Calculated properties

Q: What does r2SCAN+rVV10 give for RbErTe4 (space group P4/nbm, #125) (remark: 4f levels left out)?
A: The E_hull is 0.0 meV per atom, the density is 6.12 g/cm³ and the formation energy with SOC is -1.077 eV per atom.

Task: estimate the r2SCAN result for Tl2Ta2(HP5O16)(PO4)2 (space group P21/m, #11).
Answer: E_hull 0.0 meV per atom, cohesive energy per atom 5.52 eV per atom, density 4.42 g/cm³ and formation energy with SOC -2.330 eV per atom

Task: estimate the r2SCAN result for akdalaite (Al5O7(OH)).
Answer: E_hull 6 meV per atom, cohesive energy per atom 6.14 eV per atom and density 3.71 g/cm³
Measurements on it find a density of 3720 kg/m³ (tohdite, 298 K).

Task: estimate the r2SCAN+rVV10 result for PoCl (space group C2/m).
Answer: E_hull 19 meV per atom, cohesive energy per atom 2.45 eV per atom, density 6.64 g/cm³ and formation energy with SOC -0.546 eV per atom